First-principles data

| crystal | symmetry | functional | electron band mass [m_0] |
|---|---|---|---|
| Ba3Cr2NpO9 | P-3m1 | r2SCAN+U | 31.00 |
| AlInCu2Se4 | I-4, tetragonal | r2SCAN meta-GGA | 0.12 |
| SmBi2O4Cl | P4/mmm | r2SCAN meta-GGA | 0.30 |
| ZrCe2Ca3P6 | C2/m, monoclinic | r2SCAN meta-GGA | 1.40 |
| Cr(SO4)F | P-1 | r2SCAN+U | 3.30 |
| MgSiO3 | Pbca, orthorhombic | r2SCAN meta-GGA | 0.44 |
| Cr2AlKO8 | P-3m1, trigonal | r2SCAN meta-GGA | 6.00 |
| SiS2 | C2/c, monoclinic | DFT (PBEsol) | 0.54 |
| Zn4MgTe2Se3 | Cm, monoclinic | r2SCAN meta-GGA | 0.14 |
| ErInSnCl6 | P312 | r2SCAN+rVV10 | 1.50 |
| Sn3SiO8 | C222, orthorhombic | DFT (PBEsol) | 0.26 |
| Ga5PAs3Sb | Imm2, orthorhombic | r2SCAN meta-GGA | 0.06 |